Computed values

According to r2SCAN, VFeRh₂ intermetallic [P4/mmm] has a unit cell volume of 53.24 Å³ and a number of formula units Z of 1. At the r2SCAN+rVV10 level, the magnesium zirconium tin oxide MgZr₂SnO₆ [Pc] shows a cell volume V of 1057 Å³, a number of formula units Z of 8 and a volume per atom of 13.21 Å³. According to PBE+D3, AsIn₂N [P4̄m2] has a cell volume V of 86.43 Å³ and a number of formula units Z of 1. According to HSE06, the magnesium titanium vanadium oxide Mg₇TiV₈O₁₆ [P1̄] has a unit cell volume of 309.1 Å³ and a number of atoms in the cell of 32. According to SevenNet-0 (machine-learned potential), the barium magnesium germanide BaMgGe [Cmcm] has a cell volume of 381.4 Å³ and a number of formula units Z of 4. At the r2SCAN level, Nb4SiC2Sb [P-6m2] shows a unit-cell volume of 119.4 Å³, a number of atoms in the cell of 8 and a volume per atom of 14.92 Å³. At the r2SCAN+U level, LiMg₁₄MoNi₄O₂₀ [P2₁/m] shows a cell volume V of 747.2 Å³ and a number of formula units Z of 2. According to PW91, ordered W₀.₅Mo₀.₅O₃ [P2₁] has a conventional cell volume of 230.9 Å³, a number of atoms in the cell of 16 and a volume per atom of 14.43 Å³. At the vdW-DF level, the barium strontium tungsten oxide Ba₂SrWO₆ [C2/m] shows a cell volume (20 atoms) of 333.0 Å³. At the MACE-MPA-0 (machine-learned potential) level, Ge₂O₆TiZr [R3m] shows a unit cell volume (hexagonal axes) of 420.3 Å³, a number of formula units Z of 3 and a volume per atom of 14.01 Å³. According to r2SCAN, NiRuRh [Imm2] has a volume of the conventional unit cell of 75.60 Å³, a number of formula units Z of 2 and a volume per atom of 12.60 Å³. According to PET-OMAD-S (machine-learned potential), Zn₂Pd₃ intermetallic [Fmmm] has a unit cell volume of 277.1 Å³, a number of formula units Z of 4 and a volume per atom of 13.85 Å³. According to SevenNet-0 (machine-learned potential), the copper silver niobium oxide CuAg₃Nb₄O₁₂ [P1] has a cell volume of 249.5 Å³, a number of formula units Z of 1 and a volume per atom of 12.47 Å³. According to PBE, the barium manganese silicide Ba₃MnSi₃ [Cmce] has a conventional cell volume of 1771 Å³ and a number of formula units Z of 8. According to MACE-MPA-0 (machine-learned potential), the cesium lithium bismuth bromide Cs₂LiBiBr₆ [Fm3̄m] has a conventional cell volume (40 atoms) of 1469 Å³. According to HSE06, A15 AuTa₃ has a unit cell volume (Z = 2) of 141.7 Å³ and a volume per atom of 17.72 Å³.